Calculated properties

When rhombohedral As2Ca4HI (R-3m) is calculated with PET-OMat-S (machine-learned potential), the volume is 26.9 Å³ per atom.

We ran r2SCAN on SrGa4 (I4/mmm) and found that its interband ε2 (3 eV) is 23 and its interband ε2 (5 eV) is 5.3.